Calculated properties

r2SCAN+rVV10 run on PtSeTe/SnS bilayer finished: areal binding energy = 19.40 meV Å⁻², vdW gap width = 3.478 angstrom, interfacial dipole = 0.05 eV
r2SCAN+rVV10 run on GeS/MgPSe3 bilayer finished: areal binding energy = 14.51 meV Å⁻², vdW gap width = 3.477 angstrom, interfacial dipole = 0.087 eV
r2SCAN+rVV10 run on MgAl2Se4/MoTeS bilayer finished: areal binding energy = 14.54 meV Å⁻², vdW gap width = 3.481 angstrom, interfacial dipole = -0.152 eV
r2SCAN+rVV10 run on HfSSe on SnS finished: areal binding energy = 17.31 meV Å⁻², vdW gap width = 3.345 angstrom, interfacial dipole = 0.226 eV
r2SCAN+rVV10 run on Mo0.75W0.25Te2/WTeS bilayer finished: areal binding energy = 17.7 meV Å⁻², vdW gap width = 3.60 angstrom, interfacial dipole = -0.129 eV
r2SCAN+rVV10 run on Bi2Te3/MoS2 bilayer finished: areal binding energy = 15.44 meV Å⁻², vdW gap width = 3.49 angstrom, interfacial dipole = -0.084 eV
r2SCAN+rVV10 run on MgAl2Se4/HfSSe bilayer (remark: unreliable, as it has next to no gap) finished: areal binding energy = 12.6 meV Å⁻², vdW gap width = 3.55 angstrom, interfacial dipole = -0.0955 eV
r2SCAN+rVV10 run on LaOI on SnS finished: areal binding energy = 12.7 meV Å⁻², vdW gap width = 3.64 angstrom, interfacial dipole = -0.139 eV
r2SCAN+rVV10 run on ZrSeS/PtTe2 bilayer (remark: unreliable, as it has next to no gap) finished: areal binding energy = 14.53 meV Å⁻², vdW gap width = 3.483 angstrom, interfacial dipole = 0.326 eV
r2SCAN+rVV10 run on PtTeS/PtSSe bilayer finished: areal binding energy = 15.8 meV Å⁻², vdW gap width = 3.29 angstrom, interfacial dipole = 0.298 eV
r2SCAN+rVV10 run on CaFI/HfS2 bilayer finished: areal binding energy = 11.3 meV Å⁻², vdW gap width = 3.57 angstrom, interfacial dipole = -0.0873 eV
r2SCAN+rVV10 run on WSSe/BiTeI bilayer finished: areal binding energy = 13.6 meV Å⁻², vdW gap width = 3.63 angstrom, interfacial dipole = -0.00804 eV
r2SCAN+rVV10 run on LaOBr/MoO3 bilayer finished: areal binding energy = 7.49 meV Å⁻², vdW gap width = 3.08 angstrom
r2SCAN+rVV10 run on MoTe2/GeH bilayer finished: areal binding energy = 9.88 meV Å⁻², vdW gap width = 2.914 angstrom, interfacial dipole = -0.016 eV
r2SCAN+rVV10 run on PbI2/BiOI bilayer finished: areal binding energy = 9.38 meV Å⁻², vdW gap width = 3.773 angstrom
r2SCAN+rVV10 run on Sb2Te2Se/MoTe2 bilayer finished: areal binding energy = 16.4 meV Å⁻², vdW gap width = 3.72 angstrom, interfacial dipole = 0.0346 eV